Within r2SCAN, TaAgCu2 [I4/mmm, no. 139] is found to have a volume of the unit cell (Z = 2) of 114.2 Å³.

Within MACE-MPA-0 (machine-learned potential), NiSi [Pmmn, no. 59] (remark: doubtful: it relaxed to a cell whose proportions differ from the given one's by over 8%) is found to have a volume of the unit cell (Z = 2) of 46.13 Å³.

HfTi3N4 [Cmmm, no. 65] was studied in vdW-DF-C09, where its volume of the unit cell equals 159.7 Å³, its number of formula units Z equals 2 and its volume per atom equals 9.982 Å³.

Sr2NBr [R3m, no. 160] was studied in PBEsol, where its volume of the unit cell (hexagonal axes) equals 286.0 Å³, its number of formula units Z equals 3 and its volume per atom equals 23.84 Å³.

Within WC, fcc Ti is found to have a volume of the unit cell (4 atoms) of 67.05 Å³.

WAs2 [C2/m, no. 12] was studied in r2SCAN, where its volume of the unit cell (12 atoms) equals 204.0 Å³ and its volume per atom equals 17.00 Å³.

CaCu2GeSe4 [I-4, no. 82] was studied in MACE-MPA-0 (machine-learned potential), where its volume of the unit cell (16 atoms) equals 402.1 Å³.

Within r2SCAN, Zn4Ga5Al [P-1, no. 2] is found to have a volume of the unit cell of 172.3 Å³ and a number of formula units Z of 1.

Within PET-OMat-S+D3(BJ) (machine-learned potential), Rb4PdPtC4 [C2/m, no. 12] is found to have a volume of the unit cell (Z = 2) of 522.5 Å³.

Ta4Nb3Sn [P4/mmm] was studied in r2SCAN, where its volume of the unit cell (Z = 1) equals 147.6 Å³ and its volume per atom equals 18.45 Å³.

Within PBE, Ga5AlSb6 [P3m1, no. 156] is found to have a volume of the unit cell (Z = 1) of 360.4 Å³.

Ta3Pt4 [I4/mmm, no. 139] was studied in r2SCAN, where its volume of the unit cell (Z = 2) equals 230.6 Å³.

Within r2SCAN, Sc3IrC4 [C2/m, no. 12] is found to have a volume of the unit cell of 371.2 Å³ and a number of formula units Z of 4.

Within r2SCAN, Ca2IrGa3 [R-3m] is found to have a volume of the unit cell (hexagonal axes, Z = 3) of 337.1 Å³.

HfNbPd [P4/nmm, no. 129] was studied in r2SCAN, where its volume of the unit cell equals 108.7 Å³, its number of atoms in the cell equals 6 and its volume per atom equals 18.11 Å³.

Mg8Ti4O7N5 [C2/m] was studied in r2SCAN, where its volume of the unit cell (Z = 2) equals 453.1 Å³.

Within PBEsol, TaW4ZrN6 [P-6m2, no. 187] is found to have a volume of the unit cell of 125.8 Å³ and a number of atoms in the cell of 12.

Within r2SCAN, Hf4AuHgC2 [P-6m2, no. 187] is found to have a volume of the unit cell of 133.7 Å³ and a number of atoms in the cell of 8.

CoSi [Pnma, no. 62] was studied in PBE, where its volume of the unit cell equals 93.21 Å³ and its number of atoms in the cell equals 8.

Within LDA, Ti2VC3 [Immm, no. 71] is found to have a volume of the unit cell (12 atoms) of 111.7 Å³.

CuInAl2Ga2O8 [Imm2, no. 44] was studied in PBEsol, where its volume of the unit cell (Z = 2) equals 290.8 Å³.

Pt2Cu7 [P-31m, no. 162] was studied in r²SCAN+rVV10, where its volume of the unit cell equals 111.4 Å³ and its number of atoms in the cell equals 9.

Ti2PBr2 [R-3m] was studied in r²SCAN+D3, where its volume of the unit cell (hexagonal axes) equals 308.0 Å³ and its number of atoms in the cell equals 15.

Ta3Mo5 [P4/mmm, no. 123] was studied in HSE06, where its volume of the unit cell (Z = 1) equals 130.0 Å³ and its volume per atom equals 16.25 Å³.

MgZrBi2 [R-3m, no. 166] was studied in PBEsol, where its volume of the unit cell (hexagonal axes, Z = 3) equals 321.8 Å³ and its volume per atom equals 26.82 Å³.

Within vdW-DF3-opt1, AuScTe2 [I-42d, no. 122] is found to have a volume of the unit cell (16 atoms) of 522.4 Å³.

BaCaZnAs2 [Cmc2_1, no. 36] was studied in PBEsol, where its volume of the unit cell equals 519.0 Å³, its number of formula units Z equals 4 and its volume per atom equals 25.95 Å³.

BeNi2Si [P4/mmm, no. 123] was studied in vdW-DF2, where its volume of the unit cell (Z = 1) equals 42.65 Å³.

Within MACE-MPA-0 (machine-learned potential), AlW7 [Cmmm, no. 65] is found to have a volume of the unit cell of 253.1 Å³, a number of formula units Z of 2 and a volume per atom of 15.82 Å³.

Na3Tl2Br5 [C2/m, no. 12] was studied in r2SCAN, where its volume of the unit cell equals 624.2 Å³, its number of formula units Z equals 2 and its volume per atom equals 31.21 Å³.

Within r²SCAN+rVV10, Ga7Hf16N16Cl16 [P-3, no. 147] is found to have a volume of the unit cell (Z = 1) of 1009 Å³ and a volume per atom of 18.35 Å³.

ScAgTe2 [P-3m1, no. 164] was studied in rev-vdW-DF2, where its volume of the unit cell (4 atoms) equals 103.5 Å³.